Formula	Space group	System	lab value	Functional	Remark	Net moment [μB per atom]
PuIBrF	R3m, No. 160	-	-	r²SCAN+rVV10	-	1.25
Au₂GaTa₂Se₄	P3m1, No. 156	-	-	r²SCAN+rVV10	-	0.00
AgIrF₆	I4̄m2, No. 119	-	-	DFT (r2SCAN)	-	0.00
Cu₂InFeSe₄	I4̄2m, No. 121	-	-	hybrid DFT (HSE06)	-	0.62
NaMn₂PtAs	P4/nmm, No. 129	-	-	DFT (r2SCAN)	-	0.00
Tb₂Cr₂C₃	C2/m, No. 12	-	-	DFT (r2SCAN)	4f moments left out	0.00
LaYAlGe	Amm2, No. 38	-	-	DFT (r2SCAN)	-	0.15
spinel CdCr₂S₄	Fd3̄m, No. 227	-	saturation moment per atom 0.843 μB (spinel)	revPBE	-	0.86
KIn2PuCl6	R3	-	-	r²SCAN+rVV10	-	0.00
Mn₃Ni	Pmm2, No. 25	-	-	DFT (r2SCAN)	the magnetic order is undecided	0.00
Na₂PrAsSeS₃	P2₁, No. 4	-	-	r²SCAN+rVV10	4f moments left out	0.00
Li3Mg2RuO6	C2/m	-	-	DFT (r2SCAN)	-	0.00
Hg₂₇S₂₆Cl	F4̄3m, No. 216	-	-	hybrid DFT (HSE06)	-	0.00
Sc₃Se₂	R3̄m, No. 166	-	-	DFT (r2SCAN)	-	0.16
MnRhTe	F4̄3m, No. 216	-	-	DFT (r2SCAN)	-	1.37
C20H34N6NiO4	P-1	-	-	r²SCAN+rVV10	-	0.03
PtSiS	R3	-	-	r²SCAN+rVV10	-	0.00
cubanite (CuFe₂S₃)	-	-	-	LAK	in its own antiferromagnetic order	0.00
MgV2O5	Cmcm	-	-	r²SCAN+D3(BJ)	-	0.25
Cu₂Te	Fm3̄m, No. 225	-	-	r²SCAN+rVV10	-	0.00
KCuPu₂Cl₈	P1̄, No. 2	-	-	r²SCAN+rVV10	-	0.83
VPd₃	Pm3̄m, No. 221	(001)-plane biaxial strain: +0.5%	-	PBEsol+SOC	-	0.31
Mn₂FeGa₃	C2/m, No. 12	-	-	DFT (r2SCAN)	-	0.00
Zr₆CoAl₂	P6̄2m, No. 189	-	-	DFT (r2SCAN)	-	0.14